Simulation summary

r2SCAN+rVV10 with HSE06 band edges gives cubic sodium sulfide (110) on top of rhombohedral cadmium cyanamide (11-20) a valence offset (film less substrate) of -0.661 eV and a conduction offset (film less substrate) of -0.673 eV.
r2SCAN+rVV10 with HSE06 band edges gives hexagonal cadmium selenide (10-10) on top of β-BaB2O4(11-20) a valence offset (film less substrate) of 2.59 eV and a conduction offset (film less substrate) of -2.67 eV.
r2SCAN+rVV10 with HSE06 band edges gives orthorhombic Li2PdO2(011) on top of layered hexagonal MgMoN2(0001) a valence offset (film less substrate) of -2.76 eV and a conduction offset (film less substrate) of -0.79 eV.
r2SCAN+rVV10 with HSE06 band edges predicts that R-3m BaTiF6(10-10) on C2/c BiVO4(010) has a valence offset (film less substrate) of -2.93 eV and a conduction offset (film less substrate) of 0.567 eV.